Simulation summary

| Formula | Space group | Method | Result |
|---|---|---|---|
| AlZnCu₆ | P6̄m2 | r2SCAN meta-GGA | volume of the unit cell (Z = 1) 95.76 Å³ |
| Fe3Pd2 | I4/mmm | PET-OMat-S (machine-learned potential) | volume of the unit cell 134.6 Å³; number of formula units Z 2 |
| Sn₈In₂CaSr | C2/m | DFT-LDA | volume of the unit cell 647.5 Å³; number of formula units Z 2; volume per atom 26.98 Å³ |
| CsCl-type MgPd | Pm-3m | rVV10 | volume of the unit cell (Z = 1) 32.74 Å³ |
| SnF₂ | P4₁2₁2 | CHGNet 0.3.0 (machine-learned potential) | volume of the unit cell 223.5 Å³; number of atoms in the cell 12 |
| CdZnSeS | P2221 | r2SCAN meta-GGA | volume of the unit cell 191.1 Å³; number of formula units Z 2; volume per atom 23.89 Å³ |
| Nd5Si3N | P63/mcm | r2SCAN meta-GGA | volume of the unit cell 440.5 Å³; number of atoms in the cell 18; volume per atom 24.47 Å³ |
| rock salt ThS | - | DFT (PBE) | volume of the unit cell 187.0 Å³; number of atoms in the cell 8 |
| anatase HfO₂ | - | DFT (PBE) | volume of the unit cell 171.9 Å³; number of atoms in the cell 12 |
| Fe₄Hf₄Ge₇ | I4/mmm | r2SCAN meta-GGA | volume of the unit cell (Z = 4) 921.0 Å³ |
| AuCsBr₃ | Pm3̄m | rev-vdW-DF2 | volume of the unit cell (Z = 1) 157.1 Å³ |
| SnCs₂SiTe₄ | I4̄2m | r2SCAN+rVV10 | volume of the unit cell (16 atoms) 629.6 Å³ |